Calculated properties

BaScSn in P4/nmm, No. 129; SevenNet-l3i5 (machine-learned potential) (remark: doubtful: it relaxed to a cell whose proportions differ from the given one's by over 8%); lowest zone-center optical phonon frequency (negative if imaginary) 52.15 1/cm
YTa(PO4)2(SO4) in Cc, No. 9; DFT (r2SCAN); optical dielectric constant 2.76; ε0 − ε∞ 5.91; real part of the refractive index 1.66; linear birefringence 0.024; reflectance R (hν < Eg) 0.062; electronic polarisability 23.2 Å³ per formula unit
GaAs, nickel hopping between interstitial positions, charge state 0; RPA+ on r²SCAN's orbitals; 3D migration barrier 0.45 eV
InAl4Sb5 in Imm2, No. 44, native antimony interstitial (Sb_i), at the chemical potential limit most favorable to the defect; r²SCAN+rVV10 with HSE06 band edges (remark: further charges may be stable); defect formation energy at mid-gap 3.10 eV
TeI3 in Cm, No. 8; r²SCAN+D3(BJ); average volume per atom 42.7 Å^3/atom
Mg2GeSiAs4 in I-4, No. 82; Boltzmann equation in r²SCAN+rVV10; fractional contribution of intermode tunnelling to κph at room temperature from the phonon Boltzmann equation in r2SCAN 0.42 %; highest-to-lowest directional ratio of lattice thermal conductivity κl at room temperature obtained by solving the BTE with r2SCAN force constants 1.06; smallest eigenvalue of the κL tensor at room temperature (r2SCAN-BTE) 15.53 W/m-K; mean phonon Γ/ω at room temperature (r2SCAN BTE) 0.60 %; average lattice thermal conductivity at room temperature (r2SCAN+rVV10) 15.9 W/m-K
Cu3InS4 in I-42m, No. 121; DFT (r2SCAN); volume-normalized absorption cross section of a small nanosphere in water (400–700 nm) 6.7 μm²/μm³; volume-normalized absorption cross section of a small nanosphere in water (700–1350 nm) 36 μm²/μm³
CoP2 in P21/c, No. 14, substitutional silicon impurity at the phosphorus site (Si_P), 4e site, x = 0.34, y = 0.63, z = 0.13, in the growth limit that most favours the defect; r²SCAN with HSE06 band edges; formation energy in the 0 charge state with the Fermi level at the valence band maximum 1.28 eV; formation energy in the -1 charge state with the Fermi level at the valence band maximum 1.29 eV